DFT results

| compound | space group | case | theory | remark | result | lab value |
|---|---|---|---|---|---|---|
| triclinic P1 Sc1 Se4 | No. 2 | - | r2SCAN+rVV10 | - | bulk modulus B0 23 GPa | - |
| cubic Ca6 Cl1 N1 Sn2 | No. 225 | - | HSE | - | theoretical direct gap Eg^dir 0.50 eV; theoretical electronic band gap Eg with SOC included 0.37 eV; theoretical min. direct gap (incl. SOC) 0.37 eV | - |
| monoclinic Ag3 Al5 | No. 12 | - | r²SCAN | - | average volume per atom 16.4 Å^3/atom | - |
| trigonal Ag3 Ir7 S12 | No. 162 | spin-restricted | HSE | - | density ρ 8.17 g/cm³ | - |
| rhombohedral Cu1 Nd1 O3 | No. 167 | - | r2SCAN+U | - | elastic shear modulus 89 GPa; elastic modulus 229 GPa | - |
| monoclinic Ag5 Cu2 | No. 12 | - | r²SCAN | - | mean imaginary dielectric constant ε₂ due to interband transitions at wavelengths of 800 to 2500 nm 6.4 | - |
| orthorhombic Ca1 S4 Y2 | No. 62 | neutral missing calcium atom (V_Ca), Ca-rich conditions | r²SCAN | - | formation energy 7.41 eV | - |
| monoclinic Al4 Ga2 Hf3 | No. 12 | - | r²SCAN | - | electronic DOS at the Fermi energy 0.24 per eV per atom | - |
| tetragonal Bi1 Br6 Sn1 Tl1 | No. 102 | - | r2SCAN+rVV10 | - | energy above the convex hull 73 meV/atom; atomisation energy per atom 2.71 eV atom⁻¹; density ρ 4.95 g/cm³; spin-orbit-corrected formation energy per atom -0.734 eV atom⁻¹ | - |
| Ba2VSi2O8 | P4bm | - | r2SCAN+U | - | 5p orbital population per Ba atom (occupied states) 5.9; mean energy of the filled barium 5p states measured from the valence band edge -11.80 eV; 3d orbital population per V atom (occupied states) 3.0; mean energy of the filled vanadium 3d states measured from the valence band edge -3.57 eV; 3p orbital population per Si atom (occupied states) 0.9; mean energy of the filled silicon 3p states measured from the valence band edge -5.45 eV | - |
| tetragonal Fe1 Ir2 Ta1 | No. 119 | - | PET-OMat-S (machine-learned potential) | not the ground state | average volume per atom 14.5 Å^3/atom | - |
| tetragonal Au4 Cu3 | No. 139 | - | GGA-PBEsol | - | bulk modulus B0 170 GPa | - |
| cubic lead(II) titanate | No. 221 | - | r²SCAN | - | 6s orbital population per Pb atom (occupied states) 1.9; mean energy of the filled lead 6s states measured from the valence band edge -5.67 eV; 6p orbital population per Pb atom (occupied states) 0.8; mean energy of the filled lead 6p states measured from the valence band edge -3.66 eV; 3d orbital population per Ti atom (occupied states) 1.9; mean energy of the filled titanium 3d states measured from the valence band edge -3.72 eV | - |
| tetragonal Ga1 In1 Pb2 | No. 129 | - | r²SCAN | - | total magnetic moment per atom 0.00 μB/atom | - |
| tetragonal F5 K1 Nb1 O1 Rb2 | No. 107 | - | HSE | - | theoretical direct gap Eg^dir 2.99 eV | - |
| monoclinic Bi1 La1 O4 | No. 15 | lanthanum self-interstitial (La_i), Δμ from equilibrium with the host's decomposition products | r2SCAN with HSE06 band edges | further charges may be stable | E_form at the VBM (q = +3) -0.60 eV; E_form at the VBM (q = +1) 3.12 eV | - |
| cubic calcium boride | No. 221 | - | r²SCAN | - | centroid of the phonon DOS 622 1/cm; θD (from mean phonon frequency) 1193 K; max. phononic bandgap width 156 1/cm; phonon zero-point energy EZP 115.7 meV/atom; constant-volume specific heat capacity at 298 K 0.881 J/(g K) | Debye temperature = 700 K (diffraction, x-ray) |
| monoclinic Ag2 Au8 Y1 | No. 12 | - | r²SCAN | - | imaginary part of the interband dielectric function at 0.5 eV 86; imaginary part of the interband dielectric function at 0.75 eV 74; imaginary part of the interband dielectric function at 1 eV 53; imaginary part of the interband dielectric function at 1.25 eV 38; imaginary part of the interband dielectric function at 1.5 eV 28; imaginary part of the interband dielectric function at 2 eV 13 | - |
| orthorhombic Hf1 N2 V1 | No. 59 | - | r2SCAN+SOC | not the ground state; doubtful: it includes the strain energy of another functional's geometry | ΔEf -1.48 eV atom⁻¹ | - |
| monoclinic Rh1 S6 Ta2(4 0 -1) | No. 12 | S termination above S, Ta, S and Rh | r2SCAN+rVV10 | - | workfunction 6.30 eV | - |
| Fr2AgInCl6 | Fm-3m | - | HSE | - | theoretical band gap Eg 2.39 eV | - |
| Bi4NbO8Br | Pbcn | Br vacancy, in the growth that favours it most | r2SCAN with HSE06 band edges | By its imaginary polar vibration the perfect crystal would distort at 0 K, and these numbers are for the undistorted form | formation energy for EF in the middle of the band gap -0.31 eV | - |
| Mn2Pd3 | Cmcm | - | r²SCAN | - | density ρ 9.63 g/cm³; decomposition energy (negative if stable) 16 meV/atom; atomisation energy per atom 4.23 eV atom⁻¹; electronic DOS g(EF) 0.30 per eV per atom | - |
| fluorite-type ScH2 | Fm-3m | - | r²SCAN | - | bulk modulus B0 101 GPa | bulk modulus = 114 GPa |